Computed values

r2SCAN+rVV10 shifted to the HSE06 gap gives Na3Ba3AsP2 [P-62m, #189] a long-wavelength refractive index of 2.73, a clamped-ion dielectric permittivity ε(∞) of 7.45, a refractive index at a wavelength of 589 nm of 3.28, a birefringence Δn at long wavelengths of 0.005, a 589 nm birefringence of 0.156 and a direct absorption onset at α = 1 μm⁻¹ of 1.68 eV.